DFT results

Task: estimate the DFT-PBE result for layered lithium cobalt oxide [R-3m, no. 166].
Answer: min. optical phonon freq. at Γ (imag. as negative) 232.5 cm-1

Task: estimate the MACE-MPA-0 (machine-learned potential) result for Ti2SnCN2 [P3m1].
Answer: min. optical phonon freq. at Γ (imag. as negative) 82.92 cm-1

Task: estimate the PET-MAD-S 1.6 (machine-learned potential) result for HfTiCAs [P3m1, no. 156].
Answer: min. optical phonon freq. at Γ (imag. as negative) 143.3 cm-1

Q: What does DFT-PBEsol give for vacancy-ordered double perovskite cesium hexachlorostannate [Fm-3m, no. 225] (-0.5% equibiaxial strain in (001))?
A: The min. optical phonon freq. at Γ (imag. as negative) is 46.26 cm-1.

Task: estimate the DFT-PBEsol result for LaYO3 [P3m1].
Answer: min. optical phonon freq. at Γ (imag. as negative) 119.6 cm-1, orientation-averaged phonon thermal conductivity at 300 K 4.950 W/(m·K), κph(300 K) perpendicular to the c axis 4.892 W/(m·K), κL along the c axis at 300 K 5.065 W/(m·K) and lattice thermal conductivity (κxx + κyy + κzz)/3 at 300 K with one isotope per element 4.951 W/(m·K)

Q: What does DFT-PBE give for Ba2ZrPbO6 [Fm-3m] (at 5 GPa) (remark: doubtful)?
A: The min. optical phonon freq. at Γ (imag. as negative) is -108.9 cm-1.

Task: estimate the DFT (r2SCAN) result for CaF2-type cobalt disilicide (under uniaxial strain of -0.75% in the [001] direction).
Answer: min. optical phonon freq. at Γ (imag. as negative) 336.8 cm-1, phonon contribution to the basal-plane electrical resistivity at 300 K 8.824 μΩ cm, c-axis ρe-ph at 300 K 9.041 μΩ cm, electron-phonon coupling strength λ 0.385 and electron mean free path at 300 K 11.14 nm
In experiments on unstrained CoSi2 (Fm-3m), the resistivity is 15 μΩ cm (single crystal, 298 K, high residual resistivity from defects). In experiments on unstrained CoSi2 (fluorite, Fm-3m), the resistivity is 15 μΩ cm (298 K, approximate).

Q: What does DFT-PBE give for lead chloride [Fm-3m, no. 225]?
A: The min. optical phonon freq. at Γ (imag. as negative) is 61.30 cm-1.

Q: What does MACE-MPA-0 (machine-learned potential) give for β-brass (CuZn) [Pm-3m] (-1% biaxial strain in the (111) plane)?
A: The min. optical phonon freq. at Γ (imag. as negative) is 186.4 cm-1.

Q: What does DFT (r2SCAN) give for NiRuGe2 [P4/mmm, no. 123]?
A: The min. optical phonon freq. at Γ (imag. as negative) is 98.76 cm-1.

Q: What does DFT-PBE give for Pb2OsLiO6 [Fm-3m, no. 225]?
A: The min. optical phonon freq. at Γ (imag. as negative) is -143.6 cm-1.

Q: What does PET-OMat-S (machine-learned potential) give for copper indium diselenide [R3m, no. 160]?
A: The min. optical phonon freq. at Γ (imag. as negative) is 35.88 cm-1.

Q: What does DFT-PBEsol give for Mg3NF3 [Pm-3m] (-1.2% biaxial strain in the (111) plane)?
A: The min. optical phonon freq. at Γ (imag. as negative) is 188.9 cm-1, the orientation-averaged phonon thermal conductivity at 300 K is 18.54 W/(m·K), the κph(300 K) perpendicular to the c axis is 18.18 W/(m·K), the κL along the c axis at 300 K is 19.27 W/(m·K) and the lattice thermal conductivity (κxx + κyy + κzz)/3 at 300 K with one isotope per element is 19.10 W/(m·K).

Task: estimate the DFT-PBEsol result for Al2InPAs2 [I-4m2, no. 119] (+1.5% equibiaxial strain in (001)).
Answer: min. optical phonon freq. at Γ (imag. as negative) 62.91 cm-1, orientation-averaged phonon thermal conductivity at 300 K 17.35 W/(m·K), κph(300 K) perpendicular to the c axis 20.73 W/(m·K) and lattice thermal conductivity (κxx + κyy + κzz)/3 at 300 K with one isotope per element 17.37 W/(m·K)

Task: estimate the DFT (r2SCAN) result for MoHfC [P3m1, no. 156].
Answer: min. optical phonon freq. at Γ (imag. as negative) 122.6 cm-1

Task: estimate the DFT-PBEsol result for cubic cesium potassium antimonide (under an applied pressure of 1.5 GPa).
Answer: min. optical phonon freq. at Γ (imag. as negative) 59.51 cm-1, orientation-averaged phonon thermal conductivity at 300 K 0.637 W/(m·K) and lattice thermal conductivity (κxx + κyy + κzz)/3 at 300 K with one isotope per element 0.639 W/(m·K)

Q: What does DFT (LDA) give for SnGe3 [P-4m2] (+2% biaxial strain in the (100) plane)?
A: The min. optical phonon freq. at Γ (imag. as negative) is 67.42 cm-1.

Q: What does revPBE give for antifluorite Mg2Sn [Fm-3m] (at 1 GPa)?
A: The min. optical phonon freq. at Γ (imag. as negative) is 191.0 cm-1.

Task: estimate the PET-OMAD-S (machine-learned potential) result for Zn3In2 [R-3m].
Answer: min. optical phonon freq. at Γ (imag. as negative) 43.32 cm-1

Task: estimate the DFT (r2SCAN) result for B2 RuGa [Pm-3m] (+2% biaxial strain in the (110) plane).
Answer: min. optical phonon freq. at Γ (imag. as negative) 185.3 cm-1, electron-phonon coupling strength λ 0.646 and electron mean free path at 300 K 4.708 nm

Task: estimate the DFT-PBEsol result for AuCu3-type In3Y [Pm-3m, no. 221].
Answer: min. optical phonon freq. at Γ (imag. as negative) 94.42 cm-1, electron-phonon coupling strength λ 0.473 and electron mean free path at 300 K 9.609 nm

Q: What does PET-OMat-S (machine-learned potential) give for LaScO3 [P-6m2]?
A: The min. optical phonon freq. at Γ (imag. as negative) is 88.79 cm-1, the orientation-averaged phonon thermal conductivity at 300 K is 7.931 W/(m·K), the κph(300 K) perpendicular to the c axis is 7.291 W/(m·K), the κL along the c axis at 300 K is 9.210 W/(m·K) and the lattice thermal conductivity (κxx + κyy + κzz)/3 at 300 K with one isotope per element is 7.933 W/(m·K).

Task: estimate the MACE-MPA-0 (machine-learned potential) result for Sn5Si3 [P3m1].
Answer: min. optical phonon freq. at Γ (imag. as negative) 17.11 cm-1

Task: estimate the DFT-PBEsol result for NaLi2Bi [Fm-3m].
Answer: min. optical phonon freq. at Γ (imag. as negative) 128.2 cm-1, orientation-averaged phonon thermal conductivity at 300 K 2.030 W/(m·K) and lattice thermal conductivity (κxx + κyy + κzz)/3 at 300 K with one isotope per element 2.057 W/(m·K)